Computed values

Within r2SCAN meta-GGA, strontium on the hafnium site adjacent to tantalum on the hafnium site in o-hafnia (Pca2_1) (remark: the host may rearrange around Sr_Hf–Ta_Hf(+2); the host may rearrange around Sr_Hf(+1)) is found to have a binding energy E_b (Sr_Hf^1+ + Ta_Hf^1+ -> (Sr_Hf–Ta_Hf)^2+, positive means attraction) of 0.12 eV.
Within r2SCAN meta-GGA, Pd2MgTe (P4/mmm) is found to have a N(E_F) including spin-orbit coupling of 0.31 per eV per atom.
AgGeBO4 (I-4) was studied in r2SCAN meta-GGA, where its hull distance equals 47 meV/atom, its cohesive energy of the solid equals 5.17 eV atom⁻¹ and its ρ equals 5.08 g cm⁻³.
In3Pt2TiY2 (Amm2) was studied in r2SCAN meta-GGA, where its D(E_F) equals 0.50 per eV per atom.